DFT results

Compound  Symmetry  Case  Functional  Dimensionless e-ph coupling constant
Mg2AgB3  P-3m1  spin-orbit: if heavy  linear response in r2SCAN  0.49